Computed values

[r2SCAN meta-GGA] CuAu₂NbTeSe₃ [Cm], temperature: 300: κ_L along c at 300 K (r2SCAN-BTE) = 1.45 W/mK
[r2SCAN meta-GGA] AgGaSi₂As₄ [I4̄], temperature: 300, grain: 50: κ_L along c at 300 K (r2SCAN-BTE) = 8.68 W/mK, fraction of bulk lattice thermal conductivity retained at a grain size of 50 nm at 300 K (r2SCAN) = 33 %
[r2SCAN meta-GGA] ErWB₄ [Pbam], temperature: 300: κ_L along c at 300 K (r2SCAN-BTE) = 41.47 W/mK
[r2SCAN meta-GGA] chalcopyrite cadmium silicon arsenide, temperature: 300, grain: 50: κ_L along c at 300 K (r2SCAN-BTE) = 7.11 W/mK, fraction of bulk lattice thermal conductivity retained at a grain size of 50 nm at 300 K (r2SCAN) = 31 %
[r2SCAN+rVV10] MgZn₂As₂ [I4₁/acd], temperature: 300: κ_L along c at 300 K (r2SCAN-BTE) = 1.52 W/mK